First-principles data

C4H7ClN2Na2O4S [Imma] was studied in r2SCAN+rVV10 with HSE06 band edges, where its n-type doping limit below the CBM equals 1.09 eV.
Within r2SCAN+rVV10 with HSE06 band edges, C8H8Cu2N8 [P21/c] is found to have an n-type doping limit below the CBM of 1.57 eV.